Simulation summary

With r2SCAN meta-GGA, we obtain for KNb4O4F2 in No. 123 a net spin moment of 0.0 μB per atom.